First-principles data

Hf5Zn3 (P4/mmm) | PBEsol | volume of the conventional unit cell (8 atoms): 148.4 Å³
ZnBeSi2N4 (I-4, #82) | HSE06+D3 | volume of the conventional unit cell: 144.6 Å³ | number of formula units Z: 2
beta-divanadium nitride | r2SCAN | volume of the conventional unit cell (Z = 3): 92.97 Å³
Na2TlInBr4 (P2/m, #10) | LDA | volume of the conventional unit cell (8 atoms): 231.8 Å³
Na3TaNb2O9 (Amm2, #38) | MACE-MPA-0 (machine-learned potential) | volume of the conventional unit cell (30 atoms): 388.9 Å³ | volume per atom: 12.96 Å³
FeAl3 (P42/mnm) | r²SCAN+rVV10 | volume of the conventional unit cell: 242.7 Å³ | number of formula units Z: 4
orthorhombic TaNi3 | r2SCAN | volume of the conventional unit cell (Z = 2): 95.68 Å³
AgPbBiTe3 (Imm2, #44) | r²SCAN+rVV10 | volume of the conventional unit cell (Z = 2): 368.9 Å³